First-principles data

Formula  Symmetry  Functional  Volume of the conventional unit cell [Å³]  Number of atoms in the cell
Ti$_2$CN  P4/mmm  PET-OMat-S (machine-learned potential)  39.52  4